Calculated properties

MoMn₄SiC in Cmc2₁ was studied in r2SCAN meta-GGA, where its net magnetic moment μ equals 0.29 μ_B/atom.

Within r2SCAN meta-GGA, Ag2AuRhS4 in Pbam is found to have a net magnetic moment μ of 0.00 μ_B/atom.

Within r2SCAN meta-GGA, Nb2CoB2 in Immm is found to have a net magnetic moment μ of 0.00 μ_B/atom.

Within r2SCAN+SOC, CmCl3 in P63/m is found to have a net magnetic moment μ of 1.71 μ_B/atom.

Within r2SCAN meta-GGA, Mg₃ScAlN₄ in P2₁/c is found to have a net magnetic moment μ of 0.00 μ_B/atom.

TlScO₂ in R-3m was studied in r2SCAN+rVV10, where its net magnetic moment μ equals 0.00 μ_B/atom.

Pd3S8 in R-3 was studied in r2SCAN meta-GGA, where its net magnetic moment μ equals 0.00 μ_B/atom.

Fe₅CoGeP₂ in Pm was studied in r2SCAN meta-GGA (remark: the magnetic order is undecided), where its net magnetic moment μ equals 1.27 μ_B/atom.